Simulation summary

* monoclinic BaCa2F6 in C2/m, #12: DFT-r2SCAN highest phonon frequency 475 cm-1, highest longitudinal phonon frequency at gamma 475 cm-1, mean phonon frequency 222 cm-1, Debye temperature of the mean phonon frequency 425 K, widest phonon gap 0 cm-1, zero point energy 41.2 meV/atom